DFT results

r2SCAN run on ZnGeP2 (P-4m2, tetragonal), T/K = 600 finished: median mean free path of heat carriers = 190 nm, median group velocity of heat-carrying phonons = 3.1 km/s, median τph (heat carriers) = 59 ps
r2SCAN run on BeCdGe2As4 (I-4, tetragonal), T/K = 600 finished: median mean free path of heat carriers = 130 nm, median group velocity of heat-carrying phonons = 2.3 km/s, median τph (heat carriers) = 49 ps
r2SCAN+U run on beta-NiUO4, T/K = 300 finished: median mean free path of heat carriers = 22 nm, median group velocity of heat-carrying phonons = 2.7 km/s, median τph (heat carriers) = 7.4 ps
r2SCAN+rVV10 run on In2GeTe (I-42d, tetragonal), T/K = 300 finished: median mean free path of heat carriers = 94 nm, median group velocity of heat-carrying phonons = 1.7 km/s, median τph (heat carriers) = 53 ps
r2SCAN run on Na5TaO5 (C2/c, monoclinic), T/K = 300 finished: median mean free path of heat carriers = 21 nm, median group velocity of heat-carrying phonons = 2.7 km/s, median τph (heat carriers) = 6.8 ps
r2SCAN run on YCu3S3 (R-3, rhombohedral), T/K = 300 finished: median mean free path of heat carriers = 17 nm, median group velocity of heat-carrying phonons = 2.5 km/s, median τph (heat carriers) = 6.5 ps
r2SCAN run on Ca5Sn2P6 (Pbam, orthorhombic), T/K = 300 finished: median mean free path of heat carriers = 18 nm, median group velocity of heat-carrying phonons = 2.6 km/s, median τph (heat carriers) = 6.0 ps
r2SCAN run on gamma-Ca2SiO4 (Pnma), at 600 K finished: median mean free path of heat carriers = 13 nm, median group velocity of heat-carrying phonons = 3.7 km/s, median τph (heat carriers) = 3.4 ps